DFT results

C7H7ClCoN2O4 (space group C2/c) / r²SCAN+rVV10 / mass density 2.08 g/cm3
La3MnIn3Ge2 (space group P-62m) / DFT-r2SCAN / lanthanum 5d occupation number per atom 2.2 / occupied La 5d band center relative to the Fermi level -2.26 eV / lanthanum 4f occupation number per atom 0.2 / occupied La 4f band center relative to the Fermi level -1.64 eV / manganese 3d occupation number per atom 5.5 / occupied Mn 3d band center relative to the Fermi level -3.33 eV